{"compound": "Fe₄Sb₃", "space_group": "C2/m", "method": "DFT-r2SCAN", "total m_s (with SOC) [μB per formula unit]": 10.27}
{"compound": "Bi₂CoY₆", "space_group": "Imm2", "method": "r2SCAN+rVV10", "total m_s (with SOC) [μB per formula unit]": 3.77}
{"compound": "Ti3Te", "space_group": "I-4", "method": "DFT-r2SCAN", "total m_s (with SOC) [μB per formula unit]": 0.15}
{"compound": "Au₂Se₂Y₇", "space_group": "Imm2", "method": "DFT-r2SCAN", "total m_s (with SOC) [μB per formula unit]": 2.88}
{"compound": "Mn₃O₁₄Sb₃Y₂", "space_group": "C2/m", "method": "r2SCAN+U", "total m_s (with SOC) [μB per formula unit]": 4.00}
{"compound": "TlMn3Se5", "space_group": "C2/m", "method": "DFT-r2SCAN", "total m_s (with SOC) [μB per formula unit]": 12.00}
{"compound": "La₃OSn", "space_group": "Imm2", "method": "r2SCAN+rVV10", "total m_s (with SOC) [μB per formula unit]": 0.29}
{"compound": "Ba₃PtSr", "space_group": "C2/m", "method": "r2SCAN+rVV10", "total m_s (with SOC) [μB per formula unit]": 0.41}
{"compound": "La₅Pt₂Si₂", "space_group": "Cmce", "method": "DFT-r2SCAN", "total m_s (with SOC) [μB per formula unit]": 0.57}
{"compound": "O₁₈Pt₇Sr₂", "space_group": "P-1", "method": "DFT-r2SCAN", "total m_s (with SOC) [μB per formula unit]": 3.61}
{"compound": "Sc₅Te₂", "space_group": "Cmcm", "method": "DFT-r2SCAN", "total m_s (with SOC) [μB per formula unit]": 1.13}
{"compound": "Au₂SnSr₅", "space_group": "I4/mcm", "method": "DFT-r2SCAN", "total m_s (with SOC) [μB per formula unit]": 0.25}